First-principles data

Crystal  Symmetry  Method  Remark  Result
In2GaPAs2  I-4m2  DFT (PBEsol)  -  cell volume (12 atoms) 304.6 Å³; volume per atom 25.38 Å³
InAlPSb  R3m  DFT (PBEsol)  -  cell volume (hexagonal axes) 326.4 Å³; number of formula units Z 3
InAlPAs  P3m1  PBE+D3  -  cell volume (4 atoms) 98.19 Å³; volume per atom 24.55 Å³
Mg3Bi  Pm-3m  DFT (PBE)  -  cell volume (4 atoms) 97.98 Å³; volume per atom 24.49 Å³
SrY3HfN5  P21/m  DFT (r2SCAN)  -  cell volume 1162 Å³; number of formula units Z 8
Ca(SH)I  P63mc  r2SCAN+rVV10  -  cell volume 215.8 Å³; number of atoms in the cell 8
YTaN2O  Ima2  MACE-MPA-0 (machine-learned potential)  -  cell volume 254.5 Å³; number of atoms in the cell 20; volume per atom 12.73 Å³
Tl2HgBr4  C2/m  PET-MAD-S 1.6 (machine-learned potential)  -  cell volume 487.4 Å³; number of atoms in the cell 14
Ca2Ru3Ir2B4  Fmmm  DFT (r2SCAN)  -  cell volume (Z = 4) 607.6 Å³
Li2AuCuCd4  R3m  DFT (PBEsol)  -  cell volume (hexagonal axes, Z = 3) 403.9 Å³
Cs2Rb2Li2BiSb  Pm  DFT (PBEsol)  -  cell volume 325.6 Å³; number of formula units Z 1
CuHg(SeO3)2  P21/c  DFT (r2SCAN)  -  cell volume (40 atoms) 593.2 Å³; volume per atom 14.83 Å³
In3Ga2P2Sb3  R3m  SOGGA  -  cell volume (hexagonal axes) 845.1 Å³; number of atoms in the cell 30
beta-tetrathiafulvalene (C6H4S4)  -  HSE06+D3(BJ)  doubtful: the cell isn't fully relaxed  cell volume (Z = 4) 787.7 Å³
Mg2Al3InO8  Cm  DFT-LDA  -  cell volume 254.1 Å³; number of formula units Z 2
Al2In4N3As3  Amm2  r2SCAN+D3(BJ)  -  cell volume (24 atoms) 465.8 Å³; volume per atom 19.41 Å³